DFT (r2SCAN) gives trigonal Zn2Mo2Ti5C6 (P-3m1) a volume of the unit cell of 170.1 Å³ and a number of formula units Z of 1. DFT (r2SCAN) gives ZrCoNiZn (F-43m) a volume of the unit cell (16 atoms) of 218.0 Å³. DFT (PBEsol) gives hexagonal AlRuTi4N2 (P-6m2) a volume of the unit cell (Z = 1) of 99.02 Å³ and a volume per atom of 12.38 Å³. DFT (r2SCAN) predicts that tetragonal Sc2La2O (P4/mmm) has a volume of the unit cell of 120.8 Å³ and a number of atoms in the cell of 5.